At the HSE06 level, Zn₃BaRb₂F₁₂ in R3̄m, rhombohedral shows a sizes of the largest moments within atomic spheres (Zn) of 0.21 μB and a sizes of the largest moments within atomic spheres (F) of 0.16 μB. At the r²SCAN level, Zn2InCr3S8 in R-3m shows a net magnetic moment of 0.0 μB/atom. According to r²SCAN, MoNb₁₂O₃₃ in P1, triclinic has a switching barrier upper bound of 80.5 meV/atom, a polar well depth upper bound of 80.5 meV/atom, an ideal switching field upper bound of 155 MV/cm and a non-polar reference's energy above the crystal of 80.5 meV/atom. At the r²SCAN level, Zr₅N₆ in C2/m, monoclinic shows an electrons per atom (filled shells, Zr 4d) of 2.2, a band centre from the Fermi level (filled shells, Zr 4d) of -4.37 eV, an electrons per atom (filled shells, N 2p) of 4.1 and a band centre from the Fermi level (filled shells, N 2p) of -4.33 eV. According to r²SCAN, a neutral Cd-on-Zn antisite (next to 1 S and 3 Se) in CdZn3S3Se in P3m1 (32-atom cell) has a mean outward shift of the defect site's first shell of neighbours of 0.140 Å and a largest shift of a host atom of 0.179 Å. At the PBEsol level, Zn₂MgSe₃ in Cm, monoclinic shows a longitudinal speed of sound in a polycrystal of 4.352 km/s, a transverse speed of sound in a polycrystal of 2.179 km/s and an elastic Debye temperature of 253.8 K. According to r²SCAN, Zn₃Ag₂Mg₄ in P3̄m1, trigonal has a formation energy of -0.1 eV/atom. At the r²SCAN+rVV10 and r²SCAN level, Al₂SbAs in P4̄m2, tetragonal shows a strongest Raman line of 367 cm-1, a strongest Raman line percent of area of 42, a strongest Raman line efficiency of 1100 ×10⁻⁹ per cm per sr, a total Raman efficiency of 2500 ×10⁻⁹ per cm per sr and a mean electronic permittivity of 9.36. At the r²SCAN level, NZP-type CsZr₂P₃O₁₂ shows a static dielectric constant of 9. According to r²SCAN with HSE06 band edges, antisite Sn on the Zn sublattice in SnZn₂SiP₄ in I4̄, tetragonal (2a site (0, 0, 0), most favorable growth conditions for the defect) has a formation energy with Fermi level at valence band top (charge +2) of -0.90 eV, a formation energy with Fermi level at valence band top (charge +1) of 0.55 eV, a formation energy with Fermi level at valence band top (charge 0) of 2.14 eV, a formation energy with Fermi level at valence band top (charge -1) of 4.26 eV, a formation energy with Fermi level at valence band top (charge -2) of 6.22 eV and a formation energy with Fermi level at valence band top (charge -3) of 8.73 eV. According to r²SCAN with the coupling to phonons, Sc₃SbS₂ in C2/c, monoclinic has a Sommerfeld coefficient γ in r2SCAN of 11.35 mJ/(mol K²). According to r²SCAN, TaLa₄N₅ in I4, tetragonal has a resistivity times mean free path of 21.6 10⁻¹⁶ Ω m², a resistivity times mean free path, along the best axis of 16.1 10⁻¹⁶ Ω m², a resistivity times mean free path, along the worst axis of 26.1 10⁻¹⁶ Ω m² and a spin polarisation of the current, negative for the minority spin of 0.00 %.